Computed values

compound & space group & method & result \\
\hline
Y4SiAsTe2 & P2/m & r²SCAN+rVV10 & interband imaginary permittivity ε″ at 0.5 eV 0.83; interband imaginary permittivity ε″ at 0.75 eV 0.28; interband imaginary permittivity ε″ at 1 eV 0.48; interband imaginary permittivity ε″ at 1.25 eV 2.4; interband imaginary permittivity ε″ at 1.5 eV 6.7; interband imaginary permittivity ε″ at 2 eV 9.0 \\
NbNi4Ge2 & P42/mnm & DFT (r2SCAN) & interband imaginary permittivity ε″ at 3 eV 12; interband imaginary permittivity ε″ at 5 eV 9.1 \\
TiV5Ir2 & P-4m2 & DFT (r2SCAN) & interband imaginary permittivity ε″ at 0.5 eV 74; interband imaginary permittivity ε″ at 0.75 eV 83; interband imaginary permittivity ε″ at 1 eV 55; interband imaginary permittivity ε″ at 1.25 eV 49; interband imaginary permittivity ε″ at 1.5 eV 50; interband imaginary permittivity ε″ at 2 eV 38 \\
Ca3Ag4Sn2 & C2/m & DFT (r2SCAN) & interband imaginary permittivity ε″ at 0.5 eV 42; interband imaginary permittivity ε″ at 0.75 eV 28; interband imaginary permittivity ε″ at 1 eV 23; interband imaginary permittivity ε″ at 1.25 eV 22; interband imaginary permittivity ε″ at 1.5 eV 20; interband imaginary permittivity ε″ at 2 eV 18 \\
BaIr2GeAs & I4mm & DFT (r2SCAN) & interband imaginary permittivity ε″ at 3 eV 9.6; interband imaginary permittivity ε″ at 5 eV 7.8 \\
Co2ZnAl3 & P4/mmm & DFT (r2SCAN) & interband imaginary permittivity ε″ at 3 eV 14; interband imaginary permittivity ε″ at 5 eV 12 \\
Sr2In5Ga3 & P-4m2 & DFT (r2SCAN) & interband imaginary permittivity ε″ at 3 eV 18; interband imaginary permittivity ε″ at 5 eV 3.8 \\
Hf6MoPt & I4/mmm & DFT (r2SCAN) & interband imaginary permittivity ε″ at 3 eV 17; interband imaginary permittivity ε″ at 5 eV 11 \\
TiTaFe2 & Fm-3m & DFT (r2SCAN) & interband imaginary permittivity ε″ at 0.5 eV 16; interband imaginary permittivity ε″ at 0.75 eV 17; interband imaginary permittivity ε″ at 1 eV 21; interband imaginary permittivity ε″ at 1.25 eV 24; interband imaginary permittivity ε″ at 1.5 eV 26; interband imaginary permittivity ε″ at 2 eV 26 \\
Ba5Rh2Zn5 & C2/m & DFT (r2SCAN) & interband imaginary permittivity ε″ at 3 eV 8.1; interband imaginary permittivity ε″ at 5 eV 3.4 \\
Sc6Sn2Sb & P-62m & DFT (r2SCAN) & interband imaginary permittivity ε″ at 3 eV 12; interband imaginary permittivity ε″ at 5 eV 9.6 \\
ZrNbSi2 & Pmc21 & DFT (r2SCAN) & interband imaginary permittivity ε″ at 0.5 eV 80; interband imaginary permittivity ε″ at 0.75 eV 36; interband imaginary permittivity ε″ at 1 eV 25; interband imaginary permittivity ε″ at 1.25 eV 28; interband imaginary permittivity ε″ at 1.5 eV 27; interband imaginary permittivity ε″ at 2 eV 18 \\
Ir2NbSi & Cmcm & DFT (r2SCAN) & interband imaginary permittivity ε″ at 0.5 eV 18; interband imaginary permittivity ε″ at 0.75 eV 22; interband imaginary permittivity ε″ at 1 eV 28; interband imaginary permittivity ε″ at 1.25 eV 26; interband imaginary permittivity ε″ at 1.5 eV 30; interband imaginary permittivity ε″ at 2 eV 31 \\
RbCuScSe3 & Cmcm & r²SCAN+rVV10 & interband imaginary permittivity ε″ at 3 eV 7.3; interband imaginary permittivity ε″ at 5 eV 4.0 \\
Pt5AuZn2 & Pbam & DFT (r2SCAN) & interband imaginary permittivity ε″ at 0.5 eV 97; interband imaginary permittivity ε″ at 0.75 eV 46; interband imaginary permittivity ε″ at 1 eV 33; interband imaginary permittivity ε″ at 1.25 eV 29; interband imaginary permittivity ε″ at 1.5 eV 26; interband imaginary permittivity ε″ at 2 eV 33 \\
rhombohedral silver antimony telluride & - & r²SCAN+rVV10 & interband imaginary permittivity ε″ at 3 eV 14; interband imaginary permittivity ε″ at 5 eV 2.0 \\